Calculated properties

We ran HSE06 on CsK2F3 (No. 164) and found that its elastic constant C33 is 42.32 GPa, its elastic constant C44 is 17.74 GPa, its VRH Poisson's ratio is 0.264, its longitudinal acoustic velocity (polycrystalline average) is 3.705 km/s, its transverse sound velocity vt of the polycrystalline aggregate is 2.098 km/s and its θD^el is 247.9 K.
We ran HSE06 on BaZnAg3 (No. 107) and found that its elastic constant C33 is 58.38 GPa, its elastic constant C44 is 16.57 GPa, its VRH Poisson's ratio is 0.397, its longitudinal acoustic velocity (polycrystalline average) is 2.853 km/s, its transverse sound velocity vt of the polycrystalline aggregate is 1.178 km/s and its θD^el is 135.9 K.
When Ti4TaW3Al2 (No. 99) is calculated with PBEsol, the elastic constant C33 is 240.6 GPa, the elastic constant C44 is 62.79 GPa, the VRH Poisson's ratio is 0.324, the longitudinal acoustic velocity (polycrystalline average) is 5.007 km/s, the transverse sound velocity vt of the polycrystalline aggregate is 2.557 km/s and the θD^el is 339.1 K.
We ran PBEsol on TaNiGa (No. 189) and found that its elastic constant C33 is 268.4 GPa, its elastic constant C44 is 125.4 GPa, its VRH Poisson's ratio is 0.309, its longitudinal acoustic velocity (polycrystalline average) is 5.157 km/s, its transverse sound velocity vt of the polycrystalline aggregate is 2.712 km/s and its θD^el is 375.5 K.